Simulation summary

## LaNiRhSnSb (#129)
DFT (r2SCAN) results
elastic stiffness constant C11: 139 GPa
elastic stiffness constant C12: 95.7 GPa
elastic stiffness constant C13: 89.7 GPa
elastic stiffness constant C33: 151 GPa
elastic stiffness constant C44: 47.7 GPa
elastic stiffness constant C66: 47.7 GPa

## RuOsTe4 (#10)
DFT (r2SCAN) results
E_above_hull: 0.0 meV/atom
atomization energy per atom: 4.19 eV atom⁻¹
density: 9.57 g cm⁻³
formation energy with SOC: -0.259 eV atom⁻¹

## Ti6TaRh5 (Immm)
DFT (r2SCAN) results
wavelength of the dip in reflectivity: 420 nm
dip reflectance: 47 %

## Fe2MnPd (#225)
hybrid DFT (HSE06) results
remark: doubtful: the cells may be in different spin or electronic states, so their differences needn't come from the stated change
magnetization M: 2.79 μ_B/atom

## CaLuS2 (#123)
PET-MAD-S 1.6 (machine-learned potential) results
cell volume per atom: 21.0 Å^3/atom

## Y2AsSb (#164)
SOGGA results
electronic DOS in a window of about ±0.4 eV centered on the Fermi energy: 0.212 states/eV per atom

## L12 CrPt3 (Pm-3m), +2.25% biaxial strain in the (110) plane
r2SCAN+SOC results
electronic DOS in a window of about ±0.2 eV centered on the Fermi energy: 1.232 states/eV per atom
largest local magnetic moment (spin contribution): 3.287 μ_B
magnitude of the largest atomic orbital magnetic moment: 0.150 μ_B
measured: unstrained CrPt3 (Pm-3m): ordered moment = 2.22 μB (for Cr, 300 K, ordered alloy)

## Ti3C2N (P-3m1), +1.6% uniaxial strain along [1-100]
DFT (PBEsol) results
lowest Γ-point phonon frequency excluding acoustic modes (imaginary reported as negative): 186.3 cm^-1

## Co4B3 (#15)
DFT (r2SCAN) results
shear modulus of elasticity: 132 GPa
Young modulus: 339 GPa
Poisson ratio (ν): 0.28
density: 7.72 g cm⁻³
bulk modulus under hydrostatic loading: 261 GPa
A^U: 0.37

## MgY3Ir3Zn2 (Amm2)
hybrid DFT (HSE06) results
computed band gap: 0.00 eV

## HfTi3Fe4Sb4 (Pm)
DFT (r2SCAN) results
density: 8.23 g cm⁻³
formation energy ΔE_cp relative to the most competing phases: 120 meV/atom
atomization energy per atom: 4.37 eV atom⁻¹
DOS at E_F: 0.35 per eV per atom

## anti-Ruddlesden-Popper Sr4P2O (I4/mmm)
hybrid DFT (HSE06) results
computed band gap: 1.92 eV

## urea (CH4ON2) (P-421m)
r2SCAN+rVV10 results
n(N 2p) per atom summed over filled states: 4.2
normalized first moment of the occupied N 2p projected density of states about the VBM: -4.79 eV

## CsAgBe2F6 (#15)
DFT (r2SCAN) results
m*_DOS (electrons): 0.80 m_0
conduction band effective density of states N_c at 300 K: 1.8e+19 per cm³
splitting between the lowest and second-lowest conduction bands: 1.59 eV
m_h: 30 m_0
effective hole mass for density of states calculations: 17 m_0
effective DOS N_v (T = 300 K): 1.7e+21 per cm³

## Bi(0001) on Si(111)
r2SCAN+rVV10 results
closest atomic contact across the interface: 2.80 Å

## ZnTi5N6 (#12)
DFT (r2SCAN) results
elastic stiffness constant C11: 520 GPa
elastic stiffness constant C12: 154 GPa
elastic stiffness constant C13: 157 GPa
elastic stiffness constant C22: 526 GPa
elastic stiffness constant C23: 167 GPa
elastic stiffness constant C33: 512 GPa

## Ba4Ce3HfO12(01-12) surface (#167)
DFT (r2SCAN) results
surface energy γ: 0.94 J/m2

## LaY4Al5 (#123)
DFT (r2SCAN) results
n(Al 3p) per atom summed over filled states: 2.1
occupied Al 3p band centre relative to E_F: -2.13 eV

## Zr3VC2 (#194), neutral carbon vacancy, 36-atom simulation cell
HISS results
remark: not the ground state; doubtful: the cells may differ in a second way, such as a distortion that only some of them made, so their differences needn't come from the stated change
electronic DOS in a window of about ±0.4 eV centered on the Fermi energy: 0.378 states/eV per atom
electron spin polarization in an energy window around E_F: -22.52 %
net spin magnetization integrated over the cell: 11.8 μ_B
largest local magnetic moment (spin contribution): 2.309 μ_B

## Sc3GaO6 (#148), nickel substituting for scandium
r2SCAN with HSE06 band edges results
number of unpaired electrons (q = -3): 0.00

## PtAu2Ga2Sn2 (#12)
DFT (r2SCAN) results
principal component of the electric field gradient at the gallium site: 7.13 ×10²¹ V/m²
quadrupole asymmetry parameter for gallium: 0.57
magnitude of the Ga quadrupole coupling constant: 29.5 MHz
highest ν_NQR(Ga): 15.5 MHz
principal component of the electric field gradient at the tin site: 19.7 ×10²¹ V/m²
quadrupole asymmetry parameter for tin: 0.24

## AlGa3N4(010) [wurtzite (11-20)] with a V(110) overlayer, fit 2
r2SCAN+rVV10 with HSE06 band edges results
remark: this method failed a lab check: a barrier's change between two metals on one substrate
Schottky barrier height for electrons: 1.07 eV
Schottky barrier height for holes: 2.67 eV

## WMoSe4 (#187), molybdenum interstitial
r2SCAN+rVV10 with HSE06 band edges results
number of unpaired electrons (q = +3): 3
number of unpaired electrons (q = +2): 2
number of unpaired electrons (q = +1): 1

## Ti(10-11)/single-layer GaS
r2SCAN+rVV10 results
remark: the sheet didn't stay whole
work of adhesion W_adh for rigid separation: 6.599 J/m2
vertical distance between the monolayer and the surface: 1.468 Å
WF of the contact: 4.122 eV
change in vacuum level upon adsorption of the 2D material: 1.025 eV

## Ba2ZrTiS6 (#166), holes
HSE06+SOC results
peak τ-scaled power factor σS²/τ at 300 K under the constraint abs(S) ≥ 100 μV K⁻¹: 7.8 ×10¹⁰ W/(m K² s)

## Na3CdIn2O6 (#12)
DFT (r2SCAN) results
magnetization: 0.078 T
degree of spin polarisation at the Fermi energy: -100 %

## NaPSe2 (#166), lattice fixed to that of NaAsSe2
DFT (r2SCAN) results
computed smallest direct gap: 1.245 eV

## La5PdIn4 (#123)
DFT (r2SCAN) results
principal component of the electric field gradient at the palladium site: 0.97 ×10²¹ V/m²
quadrupole asymmetry parameter for palladium: 0.00
magnitude of the Pd quadrupole coupling constant: 15.4 MHz
highest ν_NQR(Pd): 4.63 MHz

## Sr5Ga6O14 (P21/c), interstitial H, in the growth that favours it most
r2SCAN with HSE06 band edges results
charge-state +1 formation energy (E_F at the VB maximum): -1.77 eV
charge-state -1 formation energy (E_F at the VB maximum): 5.50 eV

## CeBr2Cl2 (#13)
r2SCAN+rVV10 shifted to the HSE06 gap results
computed absorption onset relative to the band gap: 0.07 eV
E_onset (direct absorption, α = 10/μm): 2.37 eV
direct-transition absorption coefficient α(589 nm): 0.00 per μm
ideal solar conversion efficiency of a 0.5 micron thick PV cell without phonon-assisted absorption: 17.2 %

## ZnGa4As4S (#160)
DFT (r2SCAN) results
hole effective mass (harmonic mean over directions): 0.164 m_0

## rhombohedral MoS2(0001) on MgCN2(01-12)
r2SCAN+rVV10 results
work of separation: 0.33 J/m2
closest atomic contact across the interface: 3.05 Å
interfacial dipole: 0.15 eV